DFT results

## Mn12Rh4N [P2/m]
r²SCAN results
plasma frequency: 2.75 eV
rms Fermi velocity ⟨v_F²⟩^(1/2): 2.96 ×10⁵ m/s
resistivity–mean free path product (ρλ): 21.1 ×10⁻¹⁶ Ω m²
lowest Drude plasma frequency: 2.56 eV
highest plasma frequency ωp in any direction: 3.03 eV
resistivity × MFP along the best axis: 18.1 ×10⁻¹⁶ Ω m²

## PrCuPb [P63/mmc]
r²SCAN results
plasma frequency: 2.58 eV
rms Fermi velocity ⟨v_F²⟩^(1/2): 5.15 ×10⁵ m/s
resistivity–mean free path product (ρλ): 41.5 ×10⁻¹⁶ Ω m²
lowest Drude plasma frequency: 1.79 eV
highest plasma frequency ωp in any direction: 2.89 eV
resistivity × MFP along the best axis: 35.2 ×10⁻¹⁶ Ω m²

## Ra3AlO5 [I4/mcm]
r²SCAN results
plasma frequency: 1.37 eV
rms Fermi velocity ⟨v_F²⟩^(1/2): 1.62 ×10⁵ m/s
resistivity–mean free path product (ρλ): 47.9 ×10⁻¹⁶ Ω m²
lowest Drude plasma frequency: 0.82 eV
highest plasma frequency ωp in any direction: 1.57 eV
resistivity × MFP along the best axis: 38.8 ×10⁻¹⁶ Ω m²

## Y3Pt5Cu2 [P4/mbm]
r²SCAN results
plasma frequency: 3.64 eV
rms Fermi velocity ⟨v_F²⟩^(1/2): 4.95 ×10⁵ m/s
resistivity–mean free path product (ρλ): 19.4 ×10⁻¹⁶ Ω m²
lowest Drude plasma frequency: 2.91 eV
highest plasma frequency ωp in any direction: 4.78 eV
resistivity × MFP along the best axis: 11.3 ×10⁻¹⁶ Ω m²